Calculated properties

SrSnO3 (C2/m)
functional: G0W0+BSE
Eb (lowest direct exciton): 0.550 eV
excitation energy of the lowest-lying bright excitonic state: 3.576 eV
refractive index at 589 nm including excitonic effects: 1.937

LaPdPt2Si2 (P-3m1)
functional: DFT-r2SCAN
electric field gradient Vzz at La: -5.35 ×10²¹ V/m²
La quadrupolar asymmetry parameter ηQ: 0.00
La NQCC (absolute value): 26.6 MHz
frequency of the uppermost La NQR line: 5.71 MHz
electric field gradient Vzz at Pd: 1.64 ×10²¹ V/m²
Pd quadrupolar asymmetry parameter ηQ: 0.00

C10H18N2O8Zn (P21/c)
functional: r²SCAN+SOC
spin splitting ΔEVB: 0.00 meV
α (VB spin splitting): 0.00 eV Å
spin splitting ΔCB: 0.00 meV
spin-splitting parameter α of the conduction band: 0.00 eV Å

In2VF4 (Pbam)
functional: r²SCAN+U
remark: elastically unstable
crystallographic density Dx: 4.68 g/cm^3

hexagonal Gd2O2S (P-3m1)
functional: DFT-r2SCAN
bulk modulus B: 121 GPa

hexagonal diamond silicon (P63/mmc), +1.5% biaxial strain in the (10-10) plane
functional: DFT-r2SCAN
lowest optical phonon frequency at Γ (imaginary shown as negative): 114.8 1/cm
directionally averaged lattice thermal conductivity κL at 300 K: 119.5 W/(m K)
lattice contribution to the thermal conductivity normal to the c axis at 300 K: 124.6 W/(m K)
phonon thermal conductivity along the c-axis at 300 K: 109.3 W/(m K)
average lattice thermal conductivity of the isotopically pure crystal at 300 K: 128.0 W/(m K)
experiment: unstrained Si (Fd-3m): thermal conductivity = 150 W/(m K) (bulk); unstrained Si (diamond, Fd-3m): thermal conductivity = 1.57 W/(cm K), thermal conductivity = 156 W/(m K) (293 K)

GeSi8C9 (P63cm)
functional: r²SCAN+rVV10
calculated band gap: 2.38 eV

BiMo2F11 (Ibam)
functional: r²SCAN+U
formation energy relative to the convex hull: 14 meV/atom
crystallographic density Dx: 5.02 g/cm^3
formation energy E_f calculated with spin–orbit coupling (SOC): -2.612 eV atom⁻¹

Y2IrAg (Fm-3m)
functional: DFT-r2SCAN
real part of the dielectric function at 633 nm: -0.60
imaginary permittivity ε″ at 633 nm: 10

Sr2RhTeO6 (C2/m)
functional: DFT-HSE06
calculated band gap: 2.28 eV

Ga8As7P (F-43m)
functional: DFT-r2SCAN
average total dielectric constant (electronic + ionic): 13.2
mean energy ⟨ħω⟩ of the polar phonon modes: 37 meV
mean energy of the phonon modes ⟨Eph⟩: 24 meV

bcc iron (Im-3m), -1.6% uniaxial strain along [111]
functional: PET-OMat-S (machine-learned potential)
E_strain: 2.274 meV/atom
uniaxial stress (+ tensile, − compressive): -4.124 GPa

Zr4V3N7 (R3m)
functional: DFT-HSE06
D(E) averaged from about 0.4 eV below to about 0.4 eV above EF: 0.354 states/eV per atom

TaNi2B2 (I4/mmm), on the lattice of HfNi2B2
functional: DFT-PBEsol
D(E) averaged from about 0.2 eV below to about 0.2 eV above EF: 0.625 states/eV per atom
free-carrier plasma energy averaged over all directions: 5.197 eV
basal-plane Drude plasma energy ħω_p: 4.130 eV
free-carrier plasma energy in the c direction: 6.848 eV
direction-averaged resistivity scaling figure of merit (ρ0λ): 8.960 10⁻¹⁶ Ω m²
in-plane ρ0 × λ (⊥ c): 13.24 10⁻¹⁶ Ω m²

Nb3Mo5 (Imm2)
functional: optB88-vdW
D(E) averaged from about 0.2 eV below to about 0.2 eV above EF: 0.531 states/eV per atom

Sc3Rh2Al9 (Immm)
functional: DFT-r2SCAN
average interband ε₂ between 800 and 2500 nm: 36